Simulation summary

crystal, symmetry, theory, spread of the superconducting gap over the Fermi surface in r2SCAN [%], coherence length without defects in r2SCAN [nm], London penetration depth without defects in r2SCAN [nm], product of λ and the phonons' mean square energy in r2SCAN [meV²], logarithmic mean energy of the phonons that couple in r2SCAN [meV], depairing current density without defects [MA/cm²]
InZr3N2, "P63/mmc, No. 194", DFT (r2SCAN), 63, 36, 96, 730, 24.2, 30